ordered Ta0.5Nb0.5C (R-3m, rhombohedral)
functional: the RPA on formation and cohesion (on r2SCAN's orbitals)
cohesive energy by the RPA: 8.02 eV per atom
formation energy by the RPA: -0.71 eV per atom

Mg3Pd (P6_3/mmc, hexagonal)
functional: the RPA on formation and cohesion (on r2SCAN's orbitals)
cohesive energy by the RPA: 2.32 eV per atom
formation energy by the RPA: -0.40 eV per atom

CLiNS (Pnma, orthorhombic)
functional: the RPA on formation and cohesion (on r2SCAN's orbitals)
cohesive energy by the RPA: 4.45 eV per atom
formation energy by the RPA: -0.44 eV per atom

Au2BiPd3 (P-3m1, trigonal)
functional: the RPA on formation and cohesion (on r2SCAN's orbitals)
cohesive energy by the RPA: 3.49 eV per atom
formation energy by the RPA: -0.18 eV per atom

BaZn (Pm-3m)
functional: the RPA on formation and cohesion (on r2SCAN's orbitals)
cohesive energy by the RPA: 1.64 eV per atom
formation energy by the RPA: -0.187 eV per atom

pyrite-type MgSe2 (Pa-3)
functional: the RPA on formation and cohesion (on r2SCAN's orbitals)
cohesive energy by the RPA: 3.11 eV per atom
formation energy by the RPA: -1.07 eV per atom

Cu8As (I4/mmm)
functional: the RPA on formation and cohesion (on r2SCAN's orbitals)
cohesive energy by the RPA: 3.21 eV per atom

chalcopyrite AgGaSe2 (I-42d)
functional: the RPA on formation and cohesion (on r2SCAN's orbitals)
cohesive energy by the RPA: 3.10 eV per atom
formation energy by the RPA: -0.549 eV per atom
experiment: cohesive energy = 3.651 eV per atom (mass spectrometry), formation enthalpy = -239.4 kJ/mol (298 K, EMF)

ordered MgTe0.2S0.8 (I4/mmm, tetragonal)
functional: the RPA on formation and cohesion (on r2SCAN's orbitals)
cohesive energy by the RPA: 3.53 eV per atom
formation energy by the RPA: -1.53 eV per atom

BBaS3 (P1, triclinic)
functional: the RPA on formation and cohesion (on r2SCAN's orbitals)
cohesive energy by the RPA: 4.41 eV per atom
formation energy by the RPA: -1.29 eV per atom